Calculated properties

At the r²SCAN+rVV10 level, LuRbSe4 (P4/nbm) shows an electron eff. mass (ab plane) of 0.35 m₀ and an electron effective mass me* along the c direction of 3.5 m₀.
At the DFT (r2SCAN) level, CoMg3Y3 (Fd-3m) shows an Y 4d PDOS at EF (states/eV/Y atom) of 1.09 and a Co 3d PDOS at EF (states/eV/Co atom) of 0.48.